Computed values

| Formula | Space group | Case | Theory | Absorption edge at α = 10 μm⁻¹ [eV] | Reflectance at 589 nm [%] | Refractive index n (λ = 589 nm) | Extinction coefficient at 589 nm | Refractive index n (λ = 193 nm) | Extinction coefficient at 193 nm |
|---|---|---|---|---|---|---|---|---|---|
| CsAg2CdF5 | Immm | - | HSE06 | 6.019 | 5.372 | 1.603 | 0.000 | 1.800 | 0.229 |
| LiSeAsS | Cm, #8 | biaxially strained by -1% in the (100) plane | MN12-SX | 1.002 | 38.30 | 2.736 | 1.944 | 2.009 | 1.435 |